First-principles data

- silver palladium oxide Ag2PdO2 (Immm): DFT-r2SCAN volume of the unit cell (Z = 2) 136.5 Å³, volume per atom 13.65 Å³
- Cd2SbBr (P3m1): DFT-PBEsol conventional cell volume (Z = 1) 136.2 Å³
- Cs-Rb-Cd-Bi compound CsRbCd2Bi2 (P4mm): MACE-MPA-0 (machine-learned potential) unit cell volume 236.7 Å³, number of atoms in the cell 6
- AlB4N4Sb (Cm): rev-vdW-DF2 cell volume 274.1 Å³, number of formula units Z 2